Computed values

Ba2SnGeO6 (P21) was studied in DFT-LDA (remark: doubtful: it includes the strain energy of another functional's geometry), where its excess enthalpy over a mechanical mixture of P212121 BaGeO3 and P212121 BaSnO3 equals 9.853 meV/atom.